First-principles data

* Nb2LiKO6 (R3): WC cell volume (hexagonal axes) 370.1 Å³, number of formula units Z 3
* ThCr2Si2-type Ir2LuSi2: r2SCAN meta-GGA cell volume V (Z = 2) 160.0 Å³